At the r²SCAN+rVV10 level, the zinc-blende aluminum antimonide (110)/tetragonal silver indium selenide (110) interface, lattice match 4 shows a work of separation per unit interface area of 0.65 J m-2, a minimum film–substrate interatomic distance of 2.40 Å and a dipole at the interface of -0.16 eV.
According to r²SCAN+rVV10, the rhombohedral AgScO2 (01-12)/orthorhombic Ca3GeO (121) interface has a work of separation per unit area of 1.65 J m-2, a shortest distance across the interface of 2.24 Å and an interfacial dipole energy of 0.82 eV.